beta-Zr2N2S / r²SCAN, harmonic / upper-to-lower edge frequency ratio of the lowest phonon band gap (r2SCAN, 1 if no gap): 1.18 / zero-point energy (r2SCAN): 65.0 meV per atom / vibrational entropy S_vib at 298 K (r2SCAN): 94.5 J/(mol K)